DFT results

- CrTcCl6 in R-3: r2SCAN+rVV10 unit cell volume (hexagonal axes) 494.9 Å³, number of formula units Z 3
- Mg2PN3 in Cmc21: SevenNet-0 (machine-learned potential) unit cell volume (Z = 4) 265.0 Å³, volume per atom 11.04 Å³
- ZrNi9Al2 in P4/mmm: DFT (r2SCAN) unit cell volume (Z = 1) 138.8 Å³
- zirconium nitride iodide in P4/nmm: MACE-MPA-0+D3(BJ) (machine-learned potential) unit cell volume 133.7 Å³, number of atoms in the cell 6, volume per atom 22.28 Å³
- ordered AlSb0.8As0.2 in R-3m: hybrid DFT (HSE06) cell volume (hexagonal axes) 664.3 Å³, number of atoms in the cell 30
- A15 Ti3Ir in Pm-3n: rMS-RPBEl unit cell volume 125.3 Å³, number of atoms in the cell 8
- KH3Cl4 in R-3c: DFT (r2SCAN) volume of the unit cell (hexagonal axes, Z = 6) 1024 Å³
- InGaNAs in P3m1: PET-OMAD-S (machine-learned potential) conventional cell volume 74.60 Å³, number of atoms in the cell 4, volume per atom 18.65 Å³
- Mg4ZnSe5 in R3m: hybrid DFT (HSE06) unit cell volume (hexagonal axes) 768.4 Å³, number of formula units Z 3, volume per atom 25.61 Å³
- CaCuGe2O6 in C2/c: r2SCAN+U+rVV10 unit cell volume (Z = 4) 470.4 Å³, volume per atom 11.76 Å³
- CeRhIn5 in P4/mmm: RPBE cell volume 174.0 Å³, number of formula units Z 1
- MgTiB4 in Immm: DFT (r2SCAN) cell volume V (Z = 2) 107.6 Å³, volume per atom 8.970 Å³
- Be3CuS4 in P-43m: DFT (PBEsol) volume of the unit cell 118.9 Å³, number of atoms in the cell 8, volume per atom 14.87 Å³
- Li6PO5F in F-43m: SOGGA unit cell volume (52 atoms) 533.9 Å³
- SrIr2Zn9 in I41/amd: DFT (r2SCAN) unit cell volume 773.8 Å³, number of atoms in the cell 48, volume per atom 16.12 Å³
- TiTa2Nb6 in C2/m: PET-MAD-S 1.6 (machine-learned potential) volume of the unit cell 325.9 Å³, number of atoms in the cell 18